Calculated properties

formula & symmetry & case & functional & result & experiment \\
\hline
Be2GeS4 & I-4 & - & DFT-HSE06 & atomic volume 17 Å3/atom & - \\
Sn4GeTe4Se & R3m, No. 160 & - & DFT-HSE06 & calculated energy gap 0.4 eV & - \\
HfAl2 & Fd-3m, No. 227 & - & DFT-r2SCAN & modulus of rigidity (G) 107 GPa; Young modulus 250 GPa; negative ratio of transverse to axial strain 0.17; density ρ 7.52 g/cm3; incompressibility K 128 GPa; universal elastic anisotropy (A_U) 0.03 & HfAl2 (P63/mmc): density = 7.532 g/cm³ (X-ray) \\
Cd2Zr3O8 & C2/m, No. 12 & (010)-plane biaxial strain: +0.5% & DFT-HSE06 & calculated energy gap 4.8 eV & - \\
Nb5Si2P & I4/mcm, No. 140 & - & DFT-r2SCAN & mean Bader charge on niobium atoms 0.79 e; mean Bader charge on silicon atoms -1.18 e; mean Bader charge on phosphorus atoms -1.58 e & - \\
Ni5FeO4(BO3)2 & Pmc21 & - & DFT-HSE06 & magnitude of the largest Fe magnetic moment within atomic spheres 3.98 μB; magnitude of the largest Ni magnetic moment within atomic spheres 1.71 μB; magnitude of the largest O magnetic moment within atomic spheres 0.18 μB & - \\
Ca2PdAuAl4 (100) surface & Amm2, No. 38 & outermost layer a half layer of CaAu, subsurface Al & DFT-r2SCAN & surface energy γ 1.4 J/m2 & - \\
KSbSe2 & P-1, No. 2 & - & r2SCAN+rVV10 & modulus of rigidity (G) 10.9 GPa; Young modulus 27.9 GPa; negative ratio of transverse to axial strain 0.28; density ρ 4.38 g/cm3; incompressibility K 20.1 GPa; universal elastic anisotropy (A_U) 1.6 & - \\
La2Fe3Co & R-3m, No. 166 & - & DFT-r2SCAN & reflectance dip wavelength 450 nm; dip reflectance 53 % & - \\
TaMoRu2Ni2Si6 & Cm & +1% uniaxial strain along [001] & DFT-PBEsol & atomic volume 15 Å3/atom & - \\
CaAu2GeSe2S2 & C2, No. 5 & - & r2SCAN+rVV10 & E_form -0.7 eV atom⁻¹ & - \\
Bi2Sb4SeTe8 & Cm, No. 8 & - & r2SCAN+D3(BJ) & calculated smallest valence-to-conduction band gap at the same k-point 0.500 eV & - \\
LiGaGeO4 & P4_122, No. 91 & - & DFT-HSE06 & calculated smallest direct band-gap energy E_g,dir 4.79 eV; calculated energy gap including spin-orbit interaction 4.75 eV & - \\
Ba3Ge2Se7 & P2_1/c, No. 14 & - & r2SCAN+rVV10 & modulus of rigidity (G) 15 GPa; Young modulus 39 GPa & - \\
Ca2SnO4 & Pbam, No. 55 & - & G₀W₀@r2SCAN & calculated E_g (G0W0) 5.22 eV & band gap = 5.05 eV \\
Nd3NiGaSe7 & P6_3, No. 173 & - & DFT-r2SCAN & atomic volume 25 Å3/atom & - \\